First-principles data

Calculations on ScIrBi intermetallic (No. 107) with r2SCAN+rVV10 yield a net moment per formula unit of 0.02 μB.
With TASK, we obtain for Ag2MnCl4 (I-4) (remark: another spin order may be lower) a total spin moment of 5.00 μB per formula unit.
With r2SCAN, we obtain for sodium manganese iridium arsenide (NaMn5Ir4As) (No. 129) (remark: the magnetic order is undecided) a net magnetic moment per f.u. of 0.71 μB.
With PBE, we obtain for vanadium tin sulfide (VSn2S6) (No. 164) (remark: another spin order may be lower) a net magnetic moment per f.u. of 1.01 μB.
With r2SCAN+rVV10, we obtain for cesium cerium mercury bromide (CsCeHg2Br8) (No. 2) a magnetic moment of 1.00 μB/formula unit.
Calculations on Ba2PdZn intermetallic (No. 160) with rev-vdW-DF2 yield a total magnetic moment of 0.00 μB/formula unit.
Calculations on ZrSn5S12 (P2/m) with HSE06+D3 yield a net magnetic moment of 0.00 μB/formula unit.
Calculations on Mg3Pd3GeSb2 (No. 44) with PBEsol yield a total spin moment of 0.00 μB/formula unit.
Calculations on RuBe3 intermetallic (No. 51) with r2SCAN yield a net moment of 0.00 μB/formula unit.
With r2SCAN, we obtain for Ru2CoCuAl2 (Cmmm) (remark: another spin order may be lower) a total magnetic moment of 2.01 μB per formula unit.
Calculations on Rh2Pd7 intermetallic (No. 69) with PBEsol (remark: doubtful; another spin order may be lower) yield a total spin moment per formula unit of 2.60 μB.
With PBEsol, we obtain for Fe5Zn (Cmmm) a magnetic moment of 11.04 μB/formula unit.
Calculations on magnesium hafnium nitride (MgHfN2) (No. 141) with r2SCANh yield a magnetic moment of 0.00 μB/formula unit.
With r2SCAN+rVV10, we obtain for C13H14MnNO3 (No. 5) a total magnetic moment of 0.00 μB per formula unit.
Calculations on Nb3Mn8Al5 intermetallic (No. 139) with r2SCAN yield a net magnetic moment of 22.14 μB per formula unit.
With r2SCAN+rVV10, we obtain for NpO2Br (No. 11) a net magnetic moment of 0.00 μB per formula unit.
With r2SCAN, we obtain for BaYZrPdAu (No. 59) (remark: the magnetic order is undecided) a net magnetic moment of 0.04 μB/formula unit.
With r2SCAN+D4, we obtain for Bi2SeS2 (No. 156) a net magnetic moment of 0.00 μB per formula unit.
With r2SCAN, we obtain for rubidium gold aluminum telluride (RbAuAl2Te4) (No. 15) a net magnetic moment of 0.00 μB per formula unit.
With r2SCAN+U, we obtain for CaCuMn2Tc4O12 (No. 71) a magnetic moment per formula unit of 0.00 μB.
Calculations on AgLiMnAsTe4 (No. 82) with r2SCAN+SOC (remark: another spin order may be lower) yield a magnetic moment of 4.05 μB per formula unit.
With r2SCAN, we obtain for cesium copper hafnium telluride (CsCuHfTe3) (No. 11) a net magnetic moment of 0.00 μB/formula unit.
With r2SCAN, we obtain for Hf2FeCo2IrAl2 (No. 115) a net magnetic moment of 0.00 μB per formula unit.
With r2SCAN, we obtain for Mg2Fe3Ga intermetallic (No. 194) a net magnetic moment per f.u. of 0.00 μB.
Calculations on PrCo2Ga6 intermetallic (No. 123) with r2SCAN (remark: 4f moments left out) yield a total spin moment of 1.63 μB/formula unit.
With r2SCAN+rVV10, we obtain for CoCrMoO6 (P42nm) a magnetic moment per formula unit of 0.00 μB.
Calculations on NaYMnWO6 (No. 4) with r2SCAN yield a net magnetic moment per f.u. of 0.00 μB.
With r2SCAN+U, we obtain for CaCu3Ga2Nb2O12 (Pn-3) a total magnetic moment of 0.00 μB per formula unit.
With r2SCAN, we obtain for Cu2Th3S7 (P1) a net moment per formula unit of 0.00 μB.
With r2SCAN, we obtain for antiperovskite Ti3InC a net magnetic moment of 0.00 μB per formula unit.
Calculations on bismuth scandium selenide (BiSc6Se5) (No. 12) with r2SCAN yield a net magnetic moment of 0.00 μB per formula unit.
With r2SCAN, we obtain for tantalum ruthenium silicide (TaRuSi) (No. 46) a total magnetization of 0.00 μB per formula unit.